Computed values

1. C$_{4}$H$_{12}$FeN$_{10}$S$_{4}$ (space group P$\bar{1}$): r2SCAN+rVV10 m$_{h}$ at 26° to the (100) plane normal 3.8 m₀, effective hole mass 10° away from the [110] direction 11 m₀, effective hole mass along a direction tilted 7° from the c axis 25 m₀
2. Cs2TeS2 (space group Cmc21): r2SCAN+rVV10 m$_{h}$* (∥ a) 2.8 m₀, hole effective mass along the b axis 2.9 m₀, hole effective mass along [001] 2.9 m₀
3. Ir(SH)Se (space group P3m1): r2SCAN+rVV10 in-plane (ab) hole effective mass 0.74 m₀, hole effective mass along [001] 1.8 m₀
4. AuCl$_{3}$ (space group P2$_{1}$/c): r2SCAN+rVV10 hole effective mass along the b axis 2.6 m₀, effective hole mass 3° away from the [101] direction 2.8 m₀, effective hole mass 5° away from the [10$\bar{1}$] direction 7.6 m₀
5. Te$_{3}$Cl$_{2}$ (space group P2$_{1}$/c): r2SCAN+rVV10 effective hole mass 15° away from the [101] direction 0.87 m₀, hole effective mass along the b axis 1.6 m₀, effective hole mass 13° away from the [10$\bar{1}$] direction 1.9 m₀
6. corundum-type Rh$_{2}$O$_{3}$: r2SCAN in-plane (ab) hole effective mass 5.5 m₀, hole effective mass along [001] 1.6 m₀
7. Tl$_{2}$SbOF$_{5}$ (space group I4mm): r2SCAN+rVV10 in-plane (ab) hole effective mass 0.96 m₀
8. C$_{12}$H$_{12}$Cl$_{4}$Cu$_{2}$N$_{6}$ (space group C2/c): r2SCAN+rVV10 hole effective mass m$_{h}$* at 2° from [100] 5.9 m₀, hole mass 2° off the ab-plane normal 16 m₀, hole effective mass along the b axis 22 m₀
9. C$_{10}$H$_{6}$O$_{6}$ (space group C2/c): r2SCAN+rVV10 effective hole mass along a direction tilted 15° from the c axis 1.9 m₀, m$_{h}$ at 15° to the (100) plane normal 9.8 m₀, hole effective mass along the b axis 36 m₀
10. C$_{12}$H$_{18}$N$_{4}$O (space group P$\bar{1}$): r2SCAN+rVV10 effective hole mass 6° away from the [1$\bar{1}$1] direction 3.2 m₀, effective hole mass 16° away from the [1$\bar{1}$$\bar{1}$] direction 10 m₀
11. RbBeCl3 (space group Cmc21): r2SCAN+rVV10 hole effective mass along [001] 1.4 m₀, m$_{h}$* (∥ a) 1.9 m₀, hole effective mass along the b axis 6.1 m₀
12. BiMn$_{2}$InO$_{6}$ (space group R3): r2SCAN+U in-plane (ab) hole effective mass 0.70 m₀, hole effective mass along [001] 1.0 m₀
13. Na$_{2}$ZnGaF$_{8}$ (space group Cmmm): r2SCAN hole effective mass along the b axis 9.3 m₀, hole effective mass along [001] 14 m₀, m$_{h}$* (∥ a) 22 m₀
14. Ca$_{2}$YPaN$_{4}$ (space group P2/m): r2SCAN m$_{h}$ at 2° to the (100) plane normal 0.72 m₀, hole effective mass along the b axis 1.4 m₀, effective hole mass along a direction tilted 2° from the c axis 1.8 m₀
15. RbNaFeBr4 (space group P21): r2SCAN+U+rVV10 m$_{h}$* (∥ a) 5.6 m₀, hole effective mass along the b axis 9.8 m₀
16. LaBrCl$_{2}$ (space group P2$_{1}$/m): r2SCAN+rVV10 effective hole mass 11° away from the [101] direction 1.4 m₀, hole effective mass along the b axis 2.1 m₀, effective hole mass 8° away from the [10$\bar{1}$] direction 12 m₀
17. Na4SnSe4 (space group P-421c): r2SCAN+rVV10 in-plane (ab) hole effective mass 0.97 m₀, hole effective mass along [001] 1.5 m₀
18. KNaTcBr$_{6}$ (space group P$\bar{3}$1c): r2SCAN+rVV10 in-plane (ab) hole effective mass 15 m₀, hole effective mass along [001] 9.8 m₀
19. Tl$_{2}$NiCo$_{3}$F$_{12}$ (space group C2/m): r2SCAN+U effective hole mass along a direction tilted 3° from the c axis 13 m₀
20. Na2CrHf2S6 (space group C2/m): r2SCAN hole effective mass along the b axis 2.1 m₀, hole effective mass m$_{h}$* at 2° from [100] 4.0 m₀, hole mass 2° off the ab-plane normal 17 m₀
21. BaPu(PO4)2 (space group C2/m): r2SCAN hole effective mass along the b axis 7.5 m₀, hole effective mass m$_{h}$* at 9° from [100] 8.8 m₀, hole mass 9° off the ab-plane normal 12 m₀
22. RbVSe$_{2}$ (space group Fddd): r2SCAN+rVV10 m$_{h}$* (∥ a) 1.6 m₀, hole effective mass along [001] 12 m₀, hole effective mass along the b axis 14 m₀
23. tetragonal Rb$_{2}$KInF$_{6}$: r2SCAN in-plane (ab) hole effective mass 6.2 m₀, hole effective mass along [001] 8.9 m₀
24. Na$_{2}$CuH$_{3}$ (space group Cmce): r2SCAN m$_{h}$* (∥ a) 0.46 m₀, hole effective mass along [001] 2.6 m₀, hole effective mass along the b axis 5.2 m₀
25. Rb$_{2}$Co(SeO$_{4}$)$_{2}$·6H$_{2}$O Tutton's salt: r2SCAN+U effective hole mass along a direction tilted 3° from the c axis 41 m₀
26. NpI3Cl (space group Cmcm): r2SCAN+rVV10 m$_{h}$* (∥ a) 0.96 m₀
27. AlAsSe$_{3}$ (space group C2/m): r2SCAN+rVV10 hole effective mass along the b axis 0.22 m₀, hole effective mass m$_{h}$* at 15° from [100] 49 m₀
28. C$_{4}$H$_{6}$Cl$_{2}$N$_{2}$OV (space group P$\bar{1}$): r2SCAN+rVV10 effective hole mass 17° away from the [10$\bar{1}$] direction 8.5 m₀, effective mass of holes at 22° to the ac-plane normal 12 m₀
29. Na$_{2}$Sc$_{3}$Cl$_{8}$ (space group Cm): r2SCAN hole effective mass along the b axis 3.1 m₀
30. Li$_{2}$NiMn$_{2}$O$_{6}$ (space group Cmce): r2SCAN+U m$_{h}$* (∥ a) 3.2 m₀, hole effective mass along the b axis 4.2 m₀
31. γ-Zn$_{3}$(PO$_{4}$)$_{2}$: r2SCAN hole effective mass along the b axis 1.4 m₀, effective hole mass along a direction tilted 15° from the c axis 3.1 m₀, m$_{h}$ at 15° to the (100) plane normal 13 m₀
32. BaMnS$_{2}$ (space group P4/nmm): r2SCAN+rVV10 in-plane (ab) hole effective mass 0.49 m₀, hole effective mass along [001] 38 m₀